{"compound": "LuNi2Ge2", "space_group": "I4/mmm", "method": "DFT (r2SCAN)", "superconducting gap parameter Δ [meV]": 0.10, "London penetration length [nm]": 48, "superconducting coherence length [nm]": 710, "phonon-enhanced Sommerfeld coefficient [mJ/(K² mol of formula units)]": 10, "N_↑(EF) + N_↓(EF) [per eV per atom]": 0.58, "unscreened plasma frequency [eV]": 5.0}
{"compound": "tetradymite-type Hf₂PTe₂", "method": "PBEsol+SOC", "superconducting gap parameter Δ [meV]": 0.018, "London penetration length [nm]": 61, "superconducting coherence length [nm]": 5000, "phonon-enhanced Sommerfeld coefficient [mJ/(K² mol of formula units)]": 5.7, "N_↑(EF) + N_↓(EF) [per eV per atom]": 0.36, "unscreened plasma frequency [eV]": 3.8}
{"compound": "CaIn₅O₈", "space_group": "F4̄3m, cubic", "method": "DFT (r2SCAN)", "superconducting gap parameter Δ [meV]": 2.2, "relative variation of the superconducting energy gap Δ [%]": 23, "London penetration length [nm]": 100, "superconducting coherence length [nm]": 31, "phonon-enhanced Sommerfeld coefficient [mJ/(K² mol of formula units)]": 6.2, "N_↑(EF) + N_↓(EF) [per eV per atom]": 0.09}